First-principles data

crystal; symmetry; functional; wavelength of the reflectance dip [nm]; reflectance at the dip [%]
ErAgPb; P-62m; r2SCAN meta-GGA; 660; 49
CaRu2Al9; P6/mmm; r2SCAN meta-GGA; 430; 55
ThZn4Ga3; P4/mmm; r2SCAN meta-GGA; 690; 53
Ta2Co3P; P63/mmc, No. 194; r2SCAN meta-GGA; 510; 49
Fe2ZrGe; Fm-3m, No. 225; r2SCAN meta-GGA; 510; 40
CaLaC4; C2/m, No. 12; r2SCAN meta-GGA; 520; 1
Ba2CuGe3; Fmmm, No. 69; r2SCAN meta-GGA; 450; 39
Tm5Mg24; I-43m, No. 217; r2SCAN meta-GGA; 510; 68
Ti2WSn; P4/mmm, No. 123; r2SCAN meta-GGA; 430; 49
Ba3GaSb2O9; P-3m1, No. 164; r2SCAN meta-GGA; 550; 4
Mg2WB6; P6/mmm, No. 191; r2SCAN meta-GGA; 620; 26
BaYSn2; P4/mmm, No. 123; r2SCAN meta-GGA; 540; 43